When monoclinic Cs2HgI4 (P2_1/m, No. 11) is calculated with r2SCAN, the density is 4.58 g/cm³, the ΔE vs. competing phases is -7 meV atom⁻¹ and the cohesive energy Ec is 2.19 eV per atom.